First-principles data

SnGe6As (P-3m1) / r2SCAN+rVV10 / unit cell volume (16 atoms) 380.6 Å³